DFT results

| Compound | Space group | Case | Functional | Result |
|---|---|---|---|---|
| Mg3CdHg2Se6 | C2/m | on the lattice of Mg3CdHg2S6 | HSE06 | minimum optical phonon frequency ω$_{min}$ at the Γ point (imaginary modes negative) 23.85 cm⁻¹ |
| Li2Sc2Se3Te | C2 | - | r2SCAN | minimum optical phonon frequency ω$_{min}$ at the Γ point (imaginary modes negative) 60.86 cm⁻¹; average high-frequency dielectric constant 4.919; long-wavelength index of refraction (isotropic average) 2.218 |
| RhIr$_{7}$ | Fm-3m | - | r2SCAN | minimum optical phonon frequency ω$_{min}$ at the Γ point (imaginary modes negative) 110.9 cm⁻¹ |
| Ti$_{8}$Mo$_{2}$CoNi | I4/mmm | - | EAM (force field) | minimum optical phonon frequency ω$_{min}$ at the Γ point (imaginary modes negative) 78.00 cm⁻¹ |
| ordered ZnS$_{0.6}$Se$_{0.2}$Te$_{0.2}$ | R3m | +3% biaxial strain in the (10-10) plane | Stillinger-Weber (force field) | minimum optical phonon frequency ω$_{min}$ at the Γ point (imaginary modes negative) 40.83 cm⁻¹ |
| NaGeO$_{6}$I | P312 | -1% biaxial strain in the (0001) plane | PBEsol | minimum optical phonon frequency ω$_{min}$ at the Γ point (imaginary modes negative) 149.1 cm⁻¹ |
| ordered BaMg$_{1.5}$Zn$_{0.5}$ | R-3m | - | HSE06 | minimum optical phonon frequency ω$_{min}$ at the Γ point (imaginary modes negative) 61.90 cm⁻¹ |
| 1T-palladium diselenide | - | +2% uniaxial strain along [0001] | MACE-MPA-0 (machine-learned potential) | minimum optical phonon frequency ω$_{min}$ at the Γ point (imaginary modes negative) 104.8 cm⁻¹ |
| Y$_{2}$AlSi$_{2}$ | Immm | - | PET-OMat-S (machine-learned potential) | minimum optical phonon frequency ω$_{min}$ at the Γ point (imaginary modes negative) 125.6 cm⁻¹ |
| TaCu$_{3}$ | Fm-3m | - | EAM (force field) | minimum optical phonon frequency ω$_{min}$ at the Γ point (imaginary modes negative) 159.4 cm⁻¹ |
| InSiTe$_{3}$ | P-31m | - | r2SCAN+D3(BJ) | minimum optical phonon frequency ω$_{min}$ at the Γ point (imaginary modes negative) 38.05 cm⁻¹ |
| ThOsH$_{6}$ | R-3m | +3% biaxial strain in the (10-10) plane | r2SCAN | minimum optical phonon frequency ω$_{min}$ at the Γ point (imaginary modes negative) 48.74 cm⁻¹; average high-frequency dielectric constant 8.084; long-wavelength index of refraction (isotropic average) 2.843 |
| CaReF$_{6}$ | R-3 | +1% biaxial strain in the (11-20) plane | HSEsol | minimum optical phonon frequency ω$_{min}$ at the Γ point (imaginary modes negative) 22.33 cm⁻¹ |
| AuCd$_{4}$ | I4/mmm | - | MACE-MPA-0 (machine-learned potential) | minimum optical phonon frequency ω$_{min}$ at the Γ point (imaginary modes negative) 43.73 cm⁻¹ |
| NbV$_{2}$C$_{2}$ | R-3m | - | PBEsol | minimum optical phonon frequency ω$_{min}$ at the Γ point (imaginary modes negative) 171.9 cm⁻¹; ρ$_{ph}$(300 K) in the ab plane 17.06 μΩ-cm; c-axis resistivity due to electron-phonon scattering at room temperature 15.77 μΩ-cm; dimensionless electron–phonon coupling λ$_{el}$-ph 0.354; mean free path of electrons at room temperature 6.793 nm |
| Ti6GaC | R-3 | - | PBEsol | minimum optical phonon frequency ω$_{min}$ at the Γ point (imaginary modes negative) 103.7 cm⁻¹ |
| MgAl$_{2}$TiO$_{6}$ | R3 | - | PBEsol | minimum optical phonon frequency ω$_{min}$ at the Γ point (imaginary modes negative) 241.8 cm⁻¹ |
| Ba$_{3}$B$_{2}$Sn$_{3}$O$_{12}$ | P-62m | - | SevenNet-0 (machine-learned potential) | minimum optical phonon frequency ω$_{min}$ at the Γ point (imaginary modes negative) 47.53 cm⁻¹ |
| Sr$_{2}$AuAs | Fm-3m | - | WC | minimum optical phonon frequency ω$_{min}$ at the Γ point (imaginary modes negative) 70.32 cm⁻¹ |
| SrOCl | C2/m | on the lattice of CaOCl | rVV10 | minimum optical phonon frequency ω$_{min}$ at the Γ point (imaginary modes negative) 87.31 cm⁻¹ |
| In$_{2}$Pb | C2/m | - | r2SCAN | minimum optical phonon frequency ω$_{min}$ at the Γ point (imaginary modes negative) 29.04 cm⁻¹ |
| ordered Mg$_{0.25}$Cd$_{0.25}$Zn$_{0.5}$ | I4/mmm | on the lattice of MgAuZn2 | HSE06 | minimum optical phonon frequency ω$_{min}$ at the Γ point (imaginary modes negative) 130.5 cm⁻¹ |
| SeOF$_{2}$ (seleninyl fluoride) | Pca2$_{1}$ | - | HSE06+D3(BJ) | minimum optical phonon frequency ω$_{min}$ at the Γ point (imaginary modes negative) 43.08 cm⁻¹ |
| Rb$_{4}$TlF$_{5}$ | I4 | - | r2SCAN+D4 | minimum optical phonon frequency ω$_{min}$ at the Γ point (imaginary modes negative) 50.97 cm⁻¹; average high-frequency dielectric constant 2.358; long-wavelength index of refraction (isotropic average) 1.536; birefringence (n$_{e}$ − n$_{o}$) 0.010 |
| Na$_{2}$BaSiTe$_{4}$ | I-42m | on the lattice of Na2BaSiSe4 | PBEsol | minimum optical phonon frequency ω$_{min}$ at the Γ point (imaginary modes negative) -49.71 cm⁻¹ |
| Ga$_{6}$N$_{5}$P | P31m | - | PBEsol | minimum optical phonon frequency ω$_{min}$ at the Γ point (imaginary modes negative) 121.0 cm⁻¹; average high-frequency dielectric constant 7.042; mean phonon thermal conductivity κ$_{ph}$ at a temperature of 300 K 74.22 W/(m·K); lattice thermal conductivity κ$_{⊥}$ (normal to c) at room temperature 70.75 W/(m·K); c-axis lattice thermal conductivity at room temperature 81.16 W/(m·K); κ$_{l}$,avg (300 K, no isotope scattering) 80.26 W/(m·K) |
| Cd2Zn3S4Se | I-4m2 | - | PBEsol | minimum optical phonon frequency ω$_{min}$ at the Γ point (imaginary modes negative) 34.51 cm⁻¹ |
| Ga2AlAs3 | I-4m2 | at 1 GPa | r2SCAN | minimum optical phonon frequency ω$_{min}$ at the Γ point (imaginary modes negative) 73.31 cm⁻¹; mean phonon thermal conductivity κ$_{ph}$ at a temperature of 300 K 37.59 W/(m·K); lattice thermal conductivity κ$_{⊥}$ (normal to c) at room temperature 40.83 W/(m·K); κ$_{l}$,avg (300 K, no isotope scattering) 38.25 W/(m·K) |
| CsGeH$_{3}$ | R3m | - | PBEsol | minimum optical phonon frequency ω$_{min}$ at the Γ point (imaginary modes negative) 55.49 cm⁻¹; average high-frequency dielectric constant 4.856; long-wavelength index of refraction (isotropic average) 2.204 |
| K2PbZnF6 | Fm-3m | - | r2SCAN | minimum optical phonon frequency ω$_{min}$ at the Γ point (imaginary modes negative) -97.54 cm⁻¹; average high-frequency dielectric constant 2.438; long-wavelength index of refraction (isotropic average) 1.562; birefringence (n$_{e}$ − n$_{o}$) 0.000 |
| ordered Cd$_{0.6}$Zn$_{0.4}$Te | I-4m2 | - | bond-order (force field) | minimum optical phonon frequency ω$_{min}$ at the Γ point (imaginary modes negative) 42.01 cm⁻¹ |
| Sr$_{2}$PtH$_{4}$ | I4/mmm | - | PBEsol | minimum optical phonon frequency ω$_{min}$ at the Γ point (imaginary modes negative) 86.03 cm⁻¹; long-wavelength index of refraction (isotropic average) 3.161 |